Simulation summary

| compound | space group | theory | remark | net magnetic moment [μB per formula unit] |
|---|---|---|---|---|
| NdS | Fm-3m | DFT (r2SCAN) | 4f moments left out | 0.00 |